Simulation summary

## HfSiC2 (space group P63mc)
vdW-DF-cx results
volume of the unit cell: 105.7 Å³
number of atoms in the cell: 8

## Sr7Tl3N2 (space group Cmmm)
DFT (r2SCAN) results
volume of the unit cell (24 atoms): 717.4 Å³

## RhPdSn (space group Pnma)
DFT (r2SCAN) results
volume of the unit cell (Z = 4): 194.6 Å³

## KLaIn2I5Cl (space group P1)
DFT (LDA) results
volume of the unit cell: 413.6 Å³
number of formula units Z: 1
volume per atom: 41.36 Å³

## SrCo2Ga (space group Pmmn)
MACE-MPA-0 (machine-learned potential) results
volume of the unit cell (8 atoms): 162.6 Å³

## Al3In2As5 (space group Imm2)
DFT (PBEsol) results
volume of the unit cell: 495.5 Å³
number of formula units Z: 2

## Ta3CrGa2C2 (space group P3m1)
DFT (r2SCAN) results
volume of the unit cell: 109.6 Å³
number of formula units Z: 1

## CsCl-type CoHf
DFT (PBE) results
remark: not the ground state
volume of the unit cell (Z = 1): 31.82 Å³
volume per atom: 15.91 Å³

## ScInF6 (space group Fm-3m)
DFT (PBEsol) results
volume of the unit cell: 543.4 Å³
number of atoms in the cell: 32

## GdYIr3Ga (space group R3m)
DFT (PBEsol) results
volume of the unit cell (hexagonal axes): 316.1 Å³
number of formula units Z: 3
volume per atom: 17.56 Å³

## Sn5SiGe6 (space group P31m)
PET-OMat-S (machine-learned potential) results
volume of the unit cell: 341.1 Å³
number of atoms in the cell: 12
volume per atom: 28.42 Å³

## KFeC6O6N3·4H2O (space group P2/c)
r2SCAN+rVV10 results
volume of the unit cell: 585.2 Å³
number of atoms in the cell: 58

## Ta3Co3Ge2Si (space group P-6)
DFT (PBEsol) results
volume of the unit cell: 121.6 Å³
number of formula units Z: 1
volume per atom: 13.51 Å³

## La2Rh (space group R-3m)
DFT (r2SCAN) results
volume of the unit cell (hexagonal axes): 289.7 Å³
number of formula units Z: 3

## Zr2TaWC3N (space group P3m1)
DFT (r2SCAN) results
volume of the unit cell: 92.00 Å³
number of formula units Z: 1
volume per atom: 11.50 Å³

## Ti3C (space group Cmmm)
r2SCAN+D3(BJ)-ATM results
volume of the unit cell: 114.5 Å³
number of formula units Z: 2
volume per atom: 14.31 Å³